Simulation summary

## orthorhombic ScFe2CP (Cmcm)
DFT-r2SCAN results
rigidity modulus: 88.2 GPa
Young's modulus E: 220 GPa
Poisson's coefficient ν: 0.25
mass per unit volume: 5.49 g/cc
bulk modulus: 146 GPa
AU: 0.22

## rhombohedral Ca2AsI (R-3m)
r2SCAN+rVV10 results
rigidity modulus: 23.1 GPa
Young's modulus E: 57.0 GPa
Poisson's coefficient ν: 0.23
mass per unit volume: 3.85 g/cc
bulk modulus: 35.2 GPa
AU: 0.19

## monoclinic KCuCrF6 (P2_1/c)
r2SCAN+U results
rigidity modulus: 23.7 GPa
Young's modulus E: 61.1 GPa
Poisson's coefficient ν: 0.29
mass per unit volume: 3.68 g/cc
bulk modulus: 46.6 GPa
AU: 1.1

## hexagonal Cu5FeSc4Ga2O13 (P-6m2)
r2SCAN+U results
rigidity modulus: 49 GPa
Young's modulus E: 134 GPa

## monoclinic Be2B2O5 (C2/c)
DFT-r2SCAN results
rigidity modulus: 37 GPa
Young's modulus E: 94 GPa

## trigonal SrIr2P2 (P3_221)
DFT-r2SCAN results
rigidity modulus: 58.7 GPa
Young's modulus E: 155 GPa
Poisson's coefficient ν: 0.32
mass per unit volume: 9.54 g/cc
bulk modulus: 142 GPa
AU: 0.54

## tetragonal Mg4MnO5 (I4/m)
r2SCAN+U results
rigidity modulus: 116 GPa
Young's modulus E: 281 GPa

## tetragonal LaNiRh2B (P4/mmm)
DFT-r2SCAN results
rigidity modulus: 55.0 GPa
Young's modulus E: 149 GPa
Poisson's coefficient ν: 0.35
mass per unit volume: 9.28 g/cc
bulk modulus: 166 GPa
AU: 0.64

## orthorhombic Lu2Ni2In (Cmmm)
DFT-r2SCAN results
rigidity modulus: 43.6 GPa
Young's modulus E: 113 GPa
Poisson's coefficient ν: 0.29
mass per unit volume: 10.2 g/cc
bulk modulus: 91.4 GPa
AU: 0.96

## hexagonal Re2C (P6_3/mmc)
DFT-r2SCAN results
rigidity modulus: 282 GPa
Young's modulus E: 693 GPa

## hexagonal GST-124 (R-3m)
r2SCAN+rVV10 results
rigidity modulus: 24.2 GPa
Young's modulus E: 58.7 GPa

## tetragonal Sc2RhIn (P4/mmm)
DFT-r2SCAN results
rigidity modulus: 37 GPa
Young's modulus E: 99 GPa

## trigonal ZnPtF6 (P-31c)
DFT-r2SCAN results
rigidity modulus: 28.0 GPa
Young's modulus E: 71.3 GPa
Poisson's coefficient ν: 0.27
mass per unit volume: 6.41 g/cc
bulk modulus: 50.5 GPa
AU: 0.72
lab value: ZnPtF6 (LiSbF6 type, R-3): density 6.31 g/cm³ (powder)

## hexagonal Co3InSn2 (P6/mmm)
DFT-r2SCAN results
rigidity modulus: 65.6 GPa
Young's modulus E: 164 GPa
Poisson's coefficient ν: 0.25
mass per unit volume: 8.53 g/cc
bulk modulus: 110 GPa
AU: 0.11

## orthorhombic NbMoNi6 (Pmm2)
DFT-r2SCAN results
rigidity modulus: 91.2 GPa
Young's modulus E: 243 GPa
Poisson's coefficient ν: 0.33
mass per unit volume: 9.53 g/cc
bulk modulus: 243 GPa
AU: 0.45

## orthorhombic BaCoP (Cmce)
DFT-r2SCAN results
rigidity modulus: 34.9 GPa
Young's modulus E: 89.2 GPa
Poisson's coefficient ν: 0.28
mass per unit volume: 5.59 g/cc
bulk modulus: 63.7 GPa
AU: 2.6